Computed values

compound	symmetry	case	functional	remark	result
amorphous Si0.8B0.2OxNy (N/(N+O) = 0.53)	-	-	r²SCAN+rVV10	a learned potential made the glass; the cells have voids	Born effective charge averaged over B atoms 2.07 e; Born effective charge averaged over N atoms -2.14 e; Born effective charge averaged over O atoms -1.84 e; Born effective charge averaged over Si atoms 3.22 e
Pt3 Sc4	R-3	-	DFT-r2SCAN	-	mean Sc Bader volume 10.9 Å3; mean Pt Bader volume 29.3 Å3
monostrontium ruthenate (SrRuO3)	Imma	-	PBEsol+DMFT	-	maximum long-time d-shell magnetic moment in the paramagnetic phase 1.207 μB; largest instantaneous d-shell magnetic moment 1.852 μB; effective mass enhancement 2.566
PtGeS4	C2/m	at 600 K	r²SCAN+rVV10	-	upper cut-off frequency enclosing 50% of the integrated spectral thermal conductivity κ(ω) for 100 nm grains 81 cm^-1; upper cut-off frequency enclosing 90% of the integrated spectral thermal conductivity κ(ω) for 100 nm grains 160 cm^-1
Zr5Ge2As2	Cmce	-	DFT-r2SCAN	-	principal EFG component Vzz at the Ge site 7.38 ×10²¹ V/m²; electric field gradient asymmetry η at the germanium nucleus 0.32; unsigned quadrupole coupling constant (QCC) of Ge 35.0 MHz; highest Ge NQR frequency 5.78 MHz; principal EFG component Vzz at the As site 4.05 ×10²¹ V/m²; electric field gradient asymmetry η at the arsenic nucleus 0.86
Cs2 F6 In1 Rb1	Fm-3m	-	DFT-r2SCAN	-	Cs 5p orbital occupancy per atom 5.9; Cs 5p-band center vs. VBM (occupied states) -4.81 eV; Rb 4p orbital occupancy per atom 6.0; Rb 4p-band center vs. VBM (occupied states) -6.59 eV; In 5s orbital occupancy per atom 0.4; In 5s-band center vs. VBM (occupied states) -3.34 eV
Ba2 O8 P2 Pd1	C2/m	holes	r²SCAN+SOC	The holes are so heavy that they may hop rather than move in bands, which the calculation assumes	maximum PF/τ at room temperature 13 ×10¹⁰ W/(m K² s); maximum PF/τ at 600 K 16 ×10¹⁰ W/(m K² s); maximum PF/τ at 900 K 16 ×10¹⁰ W/(m K² s)
Be3 Pd1 Te4	P-4m2	-	r²SCAN+rVV10	-	theoretical VBM–CBM gap 0.00 eV
RuO2(100) on top of AlGaN2(100) [wurtzite (11-20)]	-	-	r²SCAN+rVV10	this method failed a lab check: work of separation	work of separation 1.96 J/m^2
Co8 Fe1 Ir2	C2/m	-	DFT-r2SCAN	-	theoretical band gap including spin-orbit coupling 0.00 eV
Mg1 O16 W4 Zn3	P2	-	DFT-r2SCAN	-	optical dielectric constant 4.70; ionic dielectric constant 12.0; RI 2.17; linear birefringence 0.156; reflectivity below the band gap 0.136; high-frequency polarizability α∞ 34.6 Å³ per formula unit
ZrMo2(100) on top of La2Si2O7(011)	-	-	r²SCAN+rVV10	this method failed a lab check: work of separation	work of separation 1.68 J/m^2